DFT results

We ran r2SCAN+rVV10 on Ba5GaI5 [C2/m, No. 12] and found that its N(EF) is 0.21 per eV per atom. When RhIrAl4 [P4/mmm, No. 123] is calculated with vdW-DF2, the DOS near EF (about ±0.4 eV) is 0.332 states/eV per atom.